compound, space group, functional, conventional cell volume [Å³], number of formula units Z
InCuPdTi, F-43m, vdW-DF-cx, 250.8, 4
Tl4CO3Cl2, Amm2, r²SCAN+rVV10, 445.8, 2